Calculations on Ti$_3$Ta$_4$ [P6/mmm, no. 191] with DFT-r2SCAN yield an average volume per atom of 18 Å³ per atom.